orthorhombic V6Cu3Ag (Amm2, No. 38), -2% biaxial strain in the (100) plane
functional: r²SCAN
longest distance from Ag to its first shell of neighbours: 3.035 Å
strain normal to the (100) plane: 1.523 %